Calculated properties

Cu₆MgAl (space group P6̄m2, hexagonal) / PET-OMAD-S (machine-learned potential) / elastic stiffness c44 43.32 GPa / Poisson's ratio from the Hill-averaged bulk and shear moduli 0.313 / isotropic aggregate VP 5.065 km/s / isotropic aggregate VS 2.643 km/s / ΘD (elastic) 380.7 K
Cu₂O(110) with a cubic CdS(110) overlayer / r2SCAN+rVV10 / minimum atom–atom distance between film and substrate 2.14 Å
GaP(110) with a Bi₂GeTe₄(0001) overlayer / r2SCAN+rVV10 / ideal work of separation (W_sep) 0.29 J/m² / minimum atom–atom distance between film and substrate 3.19 Å / interface dipole potential -0.33 eV
Rb₂Hg₃Br₈ (space group C2/m, monoclinic) / r2SCAN+rVV10 shifted to the HSE06 gap / refractive index at 589 nm in a direction 27° from the a axis 1.82 / refractive index along the b axis at 589 nm 1.90 / refractive index at 589 nm at 45° to the c axis 2.07
Pb₂Sn₂S₃Se (space group R3̄m, rhombohedral) / PBEsol / bulk modulus K 59 GPa
F-43m ZnS(110) on F-43m LiZnN(110) / r2SCAN+rVV10 / ideal work of separation (W_sep) 0.850 J/m² / minimum atom–atom distance between film and substrate 1.97 Å / interface dipole potential 0.508 eV
Sr₃ZnAs₃ (space group Cmce, orthorhombic) / r2SCAN+rVV10 / orbital-resolved DOS at EF for Sr 4d (eV⁻¹ per Sr atom) 0.23 / orbital-resolved DOS at EF for Zn 3d (eV⁻¹ per Zn atom) 0.046 / orbital-resolved DOS at EF for As 4s (eV⁻¹ per As atom) 0.006 / orbital-resolved DOS at EF for As 4p (eV⁻¹ per As atom) 1.21
MgYCuP₂ (space group Cm, monoclinic) / HSE12+SOC / mean atomic volume 19.0 Å³ per atom